1. CdGa₂Se₃S (space group P1, No. 1): HSE06 computed smallest valence-to-conduction band separation at the same k-point 2.62 eV, computed band-gap energy (incl. SOC) 2.52 eV
2. Hf₂TaNbSi₂ (space group Pma2, No. 28), superlattice with 1/1 periodicity: PBEsol volume 16.9 Å³/atom
3. KRuO₃ (space group R-3m, No. 166), (10-11) slab, 17.9 Å thick film: mBEEF work function 3.55 eV
4. Fe(110)/Sn-terminated Zr₂SnC(0001) interface: r2SCAN+rVV10 interfacial work of separation 3.26 J/m^2, work of adhesion (capped at twice the metal surface energy) 3.26 J/m^2, Young's contact angle 81.6 deg, vertical distance across the interface 2.27 Å
5. Ba₄MgZn₃Ge₄ (space group I-42m, No. 121): HSE06 volume 27.2 Å³/atom
6. CsGaH₂ (space group Pnma, No. 62): r²SCAN formation energy from the elements -0.33 eV per atom
7. In₃Se₄ (space group R-3m, No. 166): r2SCAN+rVV10 wavelength at the reflectance minimum 610 nm, reflectance R(λ_dip) 24 %
8. Sc₂ZnAl₉ (space group P4/mmm, No. 123): r²SCAN bulk resistivity times mean free path along the axis where the product is largest 21.0 ×10⁻¹⁶ Ω m²
9. Y7In3N2 (space group Cmmm), (010) surface: RPBE N adsorption energy (RPBE) -0.98 eV
10. Zr4BN3 (space group Pm-3m): HSE06 computed E_gap 0.00 eV
11. LiPt3B (space group P-62m): r²SCAN compression modulus 195 GPa
12. I41/amd TiO2(101) on F-43m GaN(110): r2SCAN+rVV10 with HSE06 band edges hole barrier from TiO₂ into GaN -1.71 eV, electron barrier from GaN into TiO₂ -1.12 eV [observed: the interface of GaN with TiO2: valence band offset = 0.09 eV (GaN's edge is the higher, oxidised Ti film, XPS), conduction band offset = 0.34 eV (GaN's edge is the higher, oxidised Ti film, XPS)]